DFT results

compound & symmetry & theory & volume of the unit cell [Å³] & number of atoms in the cell \\
\hline
CaGe & Cmcm, #63 & GGA-PBEsol & 192.3 & 8 \\